DFT results

r2SCAN run on CoPd5Cu6 [Immm, orthorhombic] finished: worst-axis resistivity scaling figure of merit ρ_0 × λ = 14.5 ×10⁻¹⁶ Ω m²